With DFT-PBEsol, we obtain for rock-salt SnSe in Fm-3m (remark: doubtful) an overall Grueneisen parameter (T = 300 K) of 2.353.